Calculated properties

formula  space group  case  theory  remark  result
tetragonal SrCdBiF  P4/nmm  -  r²SCAN + SOC  -  SOC-induced valence-band spin splitting 0.00 meV; valence-band spin-splitting coefficient α 0.00 eV Å; spin-splitting energy ΔE (CB) 0.00 meV; linear spin-splitting coefficient of the conduction band 0.00 eV Å
diamond cubic Si  Fd-3m  interstitial Cu, in the growth that favours it most  r²SCAN with HSE06 band edges  -  formation energy in the +1 charge state with the Fermi level at the valence band maximum 0.96 eV; formation energy in the 0 charge state with the Fermi level at the valence band maximum 2.00 eV
tetragonal VGaAl2  I-4m2  -  r²SCAN  -  Fermi-level DOS projected onto V 3d orbitals (per eV per V atom) 0.59; Fermi-level DOS projected onto Ga 4s orbitals (per eV per Ga atom) 0.001; Fermi-level DOS projected onto Ga 4p orbitals (per eV per Ga atom) 0.026; Fermi-level DOS projected onto Al 3p orbitals (per eV per Al atom) 0.016
Zr2TiN4  Pnma  (101) surface  r²SCAN  -  surface energy σ 1.66 J/m²
hexagonal NaLi2Ru6O12(11-20) surface  P-6  NaLi2 termination above O  r²SCAN  -  work function φ 2.84 eV
cubic ZnS(110) covered by cubic BeSe(110)  -  -  r²SCAN+rVV10  -  W_sep 1.44 J/m²; shortest interatomic distance across the interface 2.09 Å; interfacial dipole 0.18 eV
orthorhombic SrCa3GeSi3  Pmm2  -  r²SCAN  -  ε″ (interband, 0.5 eV) 8.4; ε″ (interband, 0.75 eV) 8.0; ε″ (interband, 1 eV) 10; ε″ (interband, 1.25 eV) 7.0; ε″ (interband, 1.5 eV) 5.4; ε″ (interband, 2 eV) 8.1
orthorhombic VP2O7  Fdd2  -  r²SCAN+U  -  mean V spin moment together with the spin it induces in its surroundings 1 Bohr magnetons
hexagonal Ca2Ir12Si7  P-6  -  r²SCAN  -  real part of the dielectric constant at a wavelength of 633 nm 3.8; imaginary permittivity ε″ at 633 nm 21
tetragonal Pt5PbSi  P4/mmm  hole-type charge carriers  r²SCAN + SOC  The undoped crystal's own electrons and holes change the coefficient by 10 μV/K or more up to 10²¹ per cm³ at 300 K, up to 10²¹ at 600 K and up to 10²¹ at 900 K, and the second set's often at heavier doping and lower temperature too. Those values, of which some even have their sign reversed, hang on the overlap, and on giving electrons and holes the same relaxation time. HSE06 gives these bands no gap  peak thermoelectric power factor per relaxation time at 900 K 0.021 ×10¹⁰ W/(m K² s)
bixbyite diindium trioxide  -  F–Si complex (F_i–Si_In)  r²SCAN  Si_In–F_i(0) is lower with its parts further apart; Si_In–F_i can rearrange into a lower defect; F_i can rearrange into a lower defect  association energy (> 0 is attractive) for (Si_In-F_i)⁰ from Si_In¹⁺ + F_i¹⁻ 0.28 eV
tetragonal MgTi2Ta  P4/mmm  -  r²SCAN  -  bandwidth of hyperbolic dispersion 0.00 eV; mean imaginary part of the interband dielectric function from 800 to 2500 nm 36
C16H18ClN3O  P-1  -  r²SCAN+rVV10  -  effective mass mn* for electrons 2° away from the a axis 2.0 m0; me* at 7° from b 22 m0
Ca4Te2SeS  P2/m  -  r²SCAN+rVV10  -  B/G 1.48; speed of longitudinal sound waves 4.87 km s⁻¹; transverse wave speed cT 2.90 km s⁻¹; average sound velocity 3.21 km s⁻¹; Debye temperature TD 315 K; minimum lattice thermal conductivity 0.64 W m⁻¹ K⁻¹
tetragonal V2Mn4GeSi  P4/mmm  -  HSE12  -  theoretical energy gap 0.00 eV
tetragonal Y5ZnTe4  I4/m  -  r²SCAN+rVV10  -  G 36.0 GPa; E-modulus 90.4 GPa; Poisson's ratio 0.26; crystal density 5.97 g/cm³; bulk modulus 61.7 GPa; Ranganathan–Ostoja-Starzewski anisotropy index 1.4
tetragonal ZnGa5Ge2N8  P-42m  spin-orbit: if heavy  r²SCAN  -  r2SCAN square-wire resistivity ρ (w = 8 nm, T = 300 K, any SOC correction included) 58.3 micro-ohm cm
rhombohedral Mg2SbN  R-3m  at the lattice parameters of Mg2BiN  GGA-PBEsol  without LO-TO splitting  highest optical phonon frequency at Γ 444 cm^-1
amorphous tantalum silicon titanium oxide (Ta0.51Si0.26Ti0.23O2.255)  -  -  r²SCAN+rVV10  a learned potential made the glass  mass per unit volume 5.531 g/cm³; E-modulus 84.659 GPa; mean coordination of the cations 5.064; average bond length 1.865 Å; per-atom formation energy -3.051 eV atom⁻¹
Mg6PtGa2  P-62m  -  r²SCAN  -  D(EF) 0.35 per eV per atom
orthorhombic Zn2SnSiN4  Pmn21  antisite Zn on the Sn sublattice (Zn_Sn), at the chemical potentials of the host's decomposition phases  r²SCAN with HSE06 band edges  further charges may be stable  formation energy in the -1 charge state with the Fermi level at the valence band maximum 3.72 eV; formation energy in the -2 charge state with the Fermi level at the valence band maximum 4.76 eV
cubic CrMnCoSi  F-43m  -  r²SCAN + SOC  -  mL(Mn) with spins along the a direction 0.007 Bohr magnetons; mL(Co) with spins along the a direction 0.030 Bohr magnetons
monoclinic Y4CoInGe4  C2/m  -  HSE  -  theoretical energy gap 0.00 eV
K2CdMnBr6  P21/c  -  r²SCAN+U+rVV10  -  zz component of the Mn electric-field-gradient tensor in its principal axis system 0.64 ×10²¹ V/m²; quadrupole asymmetry parameter for manganese 0.33; unsigned quadrupole coupling constant (QCC) of Mn 5.08 MHz; highest Mn NQR frequency 1.49 MHz